Simulation summary

GGA-PBEsol run on NaIn2GaI4 (P2/m) (remark: doubtful) finished: average electronic part of the relative permittivity = 7.255, n_avg (long-wavelength limit, mean over directions) = 2.693
r²SCAN run on Y4Al2O (I4/mmm) finished: ε_2^inter(0.5 eV) = 27, ε_2^inter(0.75 eV) = 40, ε_2^inter(1 eV) = 36, ε_2^inter(1.25 eV) = 36, ε_2^inter(1.5 eV) = 18, ε_2^inter(2 eV) = 14
r²SCAN run on CoSF (P2/m) finished: average Bader charge of Co = 1.15 e, average Bader charge of S = -0.38 e, average Bader charge of F = -0.77 e
r²SCAN+rVV10 run on K2CeUS4 (P2/m) finished: calculated SOC-corrected band gap = 0.00 eV
BEEF-vdW against the same mixture relaxed again run on AsTe (Fm-3m), compare: mixture finished: BEEF-vdW energy relative to the mixture of competing phases = 148 meV atom⁻¹
HSE run on C4H10Cl2N10Zn (C2/c), under 16 GPa (remark: doubtful) finished: m_e* = 2.61 m_0
r²SCAN+U run on MnAlF5 (C2/c) finished: mean-field critical temperature = 5.3 K, Weiss temperature = -6.5 K, magnon bandwidth = 0.60 meV, maximum magnon velocity = 0.31 km s⁻¹, spin-wave velocity along the slowest direction = 0.02 km s⁻¹; vs measured: MnAlF5 (Ama2): Curie-Weiss temperature = -6 K (magnetic susceptibility)
r²SCAN+rVV10 run on C16H15NOS (Cc) finished: unsigned quadrupole coupling constant (QCC) of N = 4.27 MHz, highest N NQR frequency = 3.35 MHz, V_zz at the S nucleus = 16.3 ×10²¹ V/m², η_Q(S) = 0.49, unsigned quadrupole coupling constant (QCC) of S = 27.3 MHz, highest S NQR frequency = 14.2 MHz